formula, symmetry, method, remark, formation enthalpy [eV atom⁻¹]
Ga7As2Sb5, R3m, LDA, doubtful: it includes the strain energy of another functional's geometry, -0.17